* VBa$_{2}$O$_{4}$ (I4/mmm): r2SCAN+U+rVV10 site magnetic moment (max.) 0.77 μB, magnetisation μ$_{0M}$ 0.00 T, energy of the lowest non-ferromagnetic order relative to the ferromagnetic state -54 meV per magnetic atom
* LiMn$_{2}$O$_{4}$ (lithium manganese oxide) (P2/m): r2SCAN+U site magnetic moment (max.) 3.26 μB, magnetisation μ$_{0M}$ 0.00 T, energy of the lowest non-ferromagnetic order relative to the ferromagnetic state -26 meV per magnetic atom
* Ni$_{4}$NaO$_{4}$F (P2/m): DFT (r2SCAN) site magnetic moment (max.) 1.59 μB, magnetisation μ$_{0M}$ 0.00 T, energy of the lowest non-ferromagnetic order relative to the ferromagnetic state -123 meV per magnetic atom
* AgCs$_{2}$TeBr$_{6}$ (I4/mmm): r2SCAN+rVV10 site magnetic moment (max.) 0.26 μB, magnetisation μ$_{0M}$ 0.00 T, magnitude of the spin polarisation P at the Fermi energy 0.0 %, energy of the lowest non-ferromagnetic order relative to the ferromagnetic state -40 meV per magnetic atom
* Ag$_{3}$Cs$_{3}$F$_{13}$ (P1): DFT (r2SCAN) site magnetic moment (max.) 0.39 μB, magnetisation μ$_{0M}$ 0.00 T, energy of the lowest non-ferromagnetic order relative to the ferromagnetic state -1 meV per magnetic atom
* Li2MnCl4 (Imma): r2SCAN+U site magnetic moment (max.) 4.49 μB, magnetisation μ$_{0M}$ 0.00 T, energy of the lowest non-ferromagnetic order relative to the ferromagnetic state -1 meV per magnetic atom
* MnMg$_{2}$C$_{2}$ (P$\bar{3}$m1): r2SCAN+rVV10 site magnetic moment (max.) 2.53 μB, magnetisation μ$_{0M}$ 0.40 T, magnitude of the spin polarisation P at the Fermi energy 6 %, energy of the lowest non-ferromagnetic order relative to the ferromagnetic state 17 meV per magnetic atom
* GaNi$_{6}$Fe (Fm$\bar{3}$m): DFT-PBE site magnetic moment (max.) 2.91 μB, magnetisation μ$_{0M}$ 0.72 T, magnitude of the spin polarisation P at the Fermi energy 52 %, energy of the lowest non-ferromagnetic order relative to the ferromagnetic state 145 meV per magnetic atom
* K2FeTcO6 (Fm-3m): r2SCAN+U site magnetic moment (max.) 4.00 μB, magnetisation μ$_{0M}$ 0.00 T, energy of the lowest non-ferromagnetic order relative to the ferromagnetic state -48 meV per magnetic atom
* HfMnAs2 (P3m1): DFT (r2SCAN) site magnetic moment (max.) 4.03 μB, magnetisation μ$_{0M}$ 0.00 T, magnitude of the spin polarisation P at the Fermi energy 0.0 %, energy of the lowest non-ferromagnetic order relative to the ferromagnetic state -107 meV per magnetic atom
* MnGa2 (C2/m): r2SCAN+rVV10 site magnetic moment (max.) 3.40 μB, magnetisation μ$_{0M}$ 0.00 T, magnitude of the spin polarisation P at the Fermi energy 0.0 %, energy of the lowest non-ferromagnetic order relative to the ferromagnetic state -98.9 meV per magnetic atom
* RuCrF$_{7}$ (P2$_{1}$): r2SCAN+U site magnetic moment (max.) 2.21 μB, magnetisation μ$_{0M}$ 0.00 T, energy of the lowest non-ferromagnetic order relative to the ferromagnetic state -25 meV per magnetic atom
* FeSi (iron monosilicide) (P6/mmm): DFT (r2SCAN) site magnetic moment (max.) 1.67 μB, magnetisation μ$_{0M}$ 0.00 T, magnitude of the spin polarisation P at the Fermi energy 0.0 %, energy of the lowest non-ferromagnetic order relative to the ferromagnetic state -22.2 meV per magnetic atom [experiment: FeSi (phase not stated): saturation moment per atom = 0.1 μB (5 K, disordered alloy, per Fe atom, magnetisation measurements)]
* Ni2In-type NiMnSi: DFT (r2SCAN) site magnetic moment (max.) 3.43 μB, magnetisation μ$_{0M}$ 0.00 T, magnitude of the spin polarisation P at the Fermi energy 0.0 %, energy of the lowest non-ferromagnetic order relative to the ferromagnetic state -21 meV per magnetic atom [experiment: NiMnSi (orthorhombic Co2P type, Pnma): saturation moment per atom = 0.837 μB (powder, Faraday method)]
* Co$_{3}$Mn$_{5}$Sb$_{4}$ (P$\bar{4}$2m): DFT (r2SCAN) site magnetic moment (max.) 3.90 μB, magnetisation μ$_{0M}$ 0.00 T, magnitude of the spin polarisation P at the Fermi energy 0.0 %, energy of the lowest non-ferromagnetic order relative to the ferromagnetic state -47 meV per magnetic atom
* Al$_{2}$EuSe$_{4}$ (Cccm): r2SCAN+rVV10 (remark: the magnetic order is undecided) site magnetic moment (max.) 6.92 μB, magnetisation μ$_{0M}$ 0.45 T, energy of the lowest non-ferromagnetic order relative to the ferromagnetic state 0.0 meV per magnetic atom